Formula	Space group	Theory	Result
La<sub>3</sub>Ni<sub>4</sub>Ga<sub>4</sub>	I-43m	r2SCAN meta-GGA	11 component of the elastic stiffness tensor in Voigt notation 150 GPa; 12 component of the elastic stiffness tensor in Voigt notation 69.3 GPa; 44 component of the elastic stiffness tensor in Voigt notation 38.8 GPa
TiPdAg	P4/nmm	r2SCAN meta-GGA	11 component of the elastic stiffness tensor in Voigt notation 150 GPa; 12 component of the elastic stiffness tensor in Voigt notation 126 GPa; 13 component of the elastic stiffness tensor in Voigt notation 119 GPa; 33 component of the elastic stiffness tensor in Voigt notation 140 GPa; 44 component of the elastic stiffness tensor in Voigt notation 77.6 GPa; 66 component of the elastic stiffness tensor in Voigt notation 75.1 GPa
La<sub>7</sub>RhPt<sub>4</sub>	Cm	r2SCAN meta-GGA	44 component of the elastic stiffness tensor in Voigt notation 6.2 GPa; 55 component of the elastic stiffness tensor in Voigt notation 15.3 GPa; 66 component of the elastic stiffness tensor in Voigt notation 25.5 GPa; 15 component of the elastic stiffness tensor in Voigt notation -0.3 GPa; 25 component of the elastic stiffness tensor in Voigt notation 2.1 GPa; 35 component of the elastic stiffness tensor in Voigt notation 4.0 GPa
MoNi<sub>4</sub>Pd	F-43m	r2SCAN meta-GGA	11 component of the elastic stiffness tensor in Voigt notation 376 GPa; 12 component of the elastic stiffness tensor in Voigt notation 173 GPa; 44 component of the elastic stiffness tensor in Voigt notation 129 GPa
Sr<sub>8</sub>ZnAl<sub>2</sub>	C2/m	r2SCAN meta-GGA	11 component of the elastic stiffness tensor in Voigt notation 27.7 GPa; 12 component of the elastic stiffness tensor in Voigt notation 13.3 GPa; 13 component of the elastic stiffness tensor in Voigt notation 9.5 GPa; 22 component of the elastic stiffness tensor in Voigt notation 37.9 GPa; 23 component of the elastic stiffness tensor in Voigt notation 14.5 GPa; 33 component of the elastic stiffness tensor in Voigt notation 30.5 GPa
Y<sub>6</sub>P<sub>5</sub>S	C2/m	r2SCAN meta-GGA	44 component of the elastic stiffness tensor in Voigt notation 78.8 GPa; 55 component of the elastic stiffness tensor in Voigt notation 78.6 GPa; 66 component of the elastic stiffness tensor in Voigt notation 65.4 GPa; 15 component of the elastic stiffness tensor in Voigt notation -18.5 GPa; 25 component of the elastic stiffness tensor in Voigt notation 18.7 GPa; 35 component of the elastic stiffness tensor in Voigt notation 0.1 GPa
Ca<sub>2</sub>ZnSb<sub>2</sub>	Cmc2<sub>1</sub>	r2SCAN+rVV10 and r2SCAN	44 component of the elastic stiffness tensor in Voigt notation 19.0 GPa; 55 component of the elastic stiffness tensor in Voigt notation 34.6 GPa; 66 component of the elastic stiffness tensor in Voigt notation 40.8 GPa
Zr<sub>6</sub>C<sub>3</sub>N<sub>2</sub>	C2/m	r2SCAN meta-GGA	46 component of the elastic stiffness tensor in Voigt notation 1.4 GPa